Calculated properties

Within r2SCAN meta-GGA, silver palladium iridium fluoride (Ag₂PdIrF₈) (P1̄) is found to have a TN of 3.6 K, a TMF of 6.0 K, a Curie–Weiss θ of -0.43 K, an energy span of the magnon dispersion of 4.5 meV, a maximum magnon velocity v_max of 1.8 km/s and a magnon velocity (minimum) of 0.40 km/s.
Within r2SCAN+rVV10, C8H9F8N4NiP (P4/nmm) is found to have a TN of 26 K, a TMF of 40 K, a Curie–Weiss θ of -40 K, an energy span of the magnon dispersion of 10 meV, a maximum magnon velocity v_max of 7.9 km/s and a magnon velocity (minimum) of 4.5 km/s.
barium osmium oxide (BaOs₂O₈) (C2/m) was studied in r2SCAN meta-GGA, where its TN equals 27 K, its TMF equals 47 K, its Curie–Weiss θ equals -51 K, its energy span of the magnon dispersion equals 33 meV, its maximum magnon velocity v_max equals 15 km/s and its magnon velocity (minimum) equals 4.0 km/s.
yttrium copper oxide (Y₂Cu₂O₅) (C2/m) was studied in r2SCAN meta-GGA, where its TN equals 121 K, its TMF equals 420 K, its Curie–Weiss θ equals -294 K, its energy span of the magnon dispersion equals 385 meV and its maximum magnon velocity v_max equals 180 km/s.